Computed values

Within r2SCAN+rVV10 shifted to the HSE06 gap, SbScTe3 [Pnma, No. 62] is found to have a calculated absorption onset relative to the band gap of 0.18 eV, a photon energy at which the direct absorption coefficient reaches 10 μm⁻¹ of 1.90 eV, a direct contribution to the absorption coefficient at 589 nm of 25 per μm and a limiting efficiency of a 0.5-micrometre-thick solar cell based on the direct absorption spectrum of 28.8 %.

Within r2SCAN+rVV10 shifted to the HSE06 gap, ClPaRbSe2 [P21/m, No. 11] is found to have a calculated absorption onset relative to the band gap of 0.07 eV, a photon energy at which the direct absorption coefficient reaches 10 μm⁻¹ of 4.55 eV, a direct contribution to the absorption coefficient at 589 nm of 0.00 per μm and a limiting efficiency of a 0.5-micrometre-thick solar cell based on the direct absorption spectrum of 11.6 %.

IrK3O4 [I4/mmm, No. 139] was studied in r2SCAN shifted to the HSE06 gap, where its calculated absorption onset relative to the band gap equals 0.51 eV, its photon energy at which the direct absorption coefficient reaches 10 μm⁻¹ equals 3.65 eV, its direct contribution to the absorption coefficient at 589 nm equals 1.1 per μm and its limiting efficiency of a 0.5-micrometre-thick solar cell based on the direct absorption spectrum equals 8.9 %.

Within r2SCAN+rVV10 shifted to the HSE06 gap, C10H12Br4N2Pb [C2/m, No. 12] is found to have a calculated absorption onset relative to the band gap of 0.13 eV, a photon energy at which the direct absorption coefficient reaches 10 μm⁻¹ of 2.63 eV, a direct contribution to the absorption coefficient at 589 nm of 2.1 per μm and a limiting efficiency of a 0.5-micrometre-thick solar cell based on the direct absorption spectrum of 22.0 %.

Ag2La2O2SeTe [P4mm, No. 99] was studied in r2SCAN shifted to the HSE06 gap, where its calculated absorption onset relative to the band gap equals 0.09 eV, its photon energy at which the direct absorption coefficient reaches 10 μm⁻¹ equals 2.94 eV, its direct contribution to the absorption coefficient at 589 nm equals 0.83 per μm and its limiting efficiency of a 0.5-micrometre-thick solar cell based on the direct absorption spectrum equals 18.4 %.

Within r2SCAN+rVV10 shifted to the HSE06 gap, InTeS [P21/c] is found to have a calculated absorption onset relative to the band gap of 0.61 eV, a photon energy at which the direct absorption coefficient reaches 10 μm⁻¹ of 2.03 eV, a direct contribution to the absorption coefficient at 589 nm of 14 per μm and a limiting efficiency of a 0.5-micrometre-thick solar cell based on the direct absorption spectrum of 7.7 %.

Within r2SCAN+U shifted to the HSE06 gap, CaFeO14P4V [P1, No. 1] is found to have a calculated absorption onset relative to the band gap of 0.03 eV, a photon energy at which the direct absorption coefficient reaches 10 μm⁻¹ of 4.50 eV, a direct contribution to the absorption coefficient at 589 nm of 0.00 per μm and a limiting efficiency of a 0.5-micrometre-thick solar cell based on the direct absorption spectrum of 7.4 %.

MnSe3Zr [P21/m, No. 11] was studied in r2SCAN+rVV10 shifted to the HSE06 gap, where its calculated absorption onset relative to the band gap equals 0.10 eV, its photon energy at which the direct absorption coefficient reaches 10 μm⁻¹ equals 1.71 eV, its direct contribution to the absorption coefficient at 589 nm equals 27 per μm and its limiting efficiency of a 0.5-micrometre-thick solar cell based on the direct absorption spectrum equals 26.2 %.

Within r2SCAN shifted to the HSE06 gap, Mn3Na2PuS6 [C2/m, No. 12] is found to have a calculated absorption onset relative to the band gap of 0.07 eV, a photon energy at which the direct absorption coefficient reaches 10 μm⁻¹ of 1.48 eV, a direct contribution to the absorption coefficient at 589 nm of 36 per μm and a limiting efficiency of a 0.5-micrometre-thick solar cell based on the direct absorption spectrum of 30.9 %.

K2MgZr2S6 [C2/m] was studied in r2SCAN+rVV10 shifted to the HSE06 gap, where its calculated absorption onset relative to the band gap equals 0.63 eV, its photon energy at which the direct absorption coefficient reaches 10 μm⁻¹ equals 3.21 eV, its direct contribution to the absorption coefficient at 589 nm equals 0.00 per μm and its limiting efficiency of a 0.5-micrometre-thick solar cell based on the direct absorption spectrum equals 2.9 %.

Within r2SCAN shifted to the HSE06 gap, As5Nb4Rh5 [I-4, No. 82] is found to have a calculated absorption onset relative to the band gap of 0.40 eV, a photon energy at which the direct absorption coefficient reaches 10 μm⁻¹ of 2.15 eV, a direct contribution to the absorption coefficient at 589 nm of 8.0 per μm and a limiting efficiency of a 0.5-micrometre-thick solar cell based on the direct absorption spectrum of 19.5 %.

Sr5Ag2O8 [I4/mmm] was studied in r2SCAN shifted to the HSE06 gap, where its calculated absorption onset relative to the band gap equals 0.69 eV, its photon energy at which the direct absorption coefficient reaches 10 μm⁻¹ equals 3.53 eV, its direct contribution to the absorption coefficient at 589 nm equals 0.00 per μm and its limiting efficiency of a 0.5-micrometre-thick solar cell based on the direct absorption spectrum equals 5.2 %.